Computed values

C40 CrSi₂ / r²SCAN / computed bandgap energy: 0.58 eV [measured: band gap 0.36 eV (single crystal, indirect, optical)]